According to HSE06, Mg5Te4Se (P3m1) has a calculated band-gap energy of 2.71 eV. At the r2SCAN+D3(BJ) level, SrI2 (R-3m) shows a calculated band-gap energy of 4.16 eV.